Calculated properties

* ordered Ga0.5In0.5N [R-3m, #166]: DFT-r2SCAN electron effective mass m* 0.26 m_e